Simulation summary

[r²SCAN+rVV10] Ca4AlN in Cmcm: average volume per atom = 25.9 Å3/atom
[PET-OMat-S+D3(BJ) (machine-learned potential)] WSSe in P-3m1: average volume per atom = 18.8 Å3/atom
[r²SCAN] Y3Ge2Se in Immm: average volume per atom = 25.0 Å3/atom
[r²SCAN] HfTa2N in P4/nmm: average volume per atom = 15.1 Å3/atom